Calculated properties

crystal; symmetry; method; result
tetragonal ScMgPd6; P4/mmm; PBEsol; "volume of the conventional unit cell 120.9 Å³; number of formula units Z 1; volume per atom 15.12 Å³"
Zn2(PO4)(OH); P-1; r2SCAN; cell volume V (Z = 2) 194.4 Å³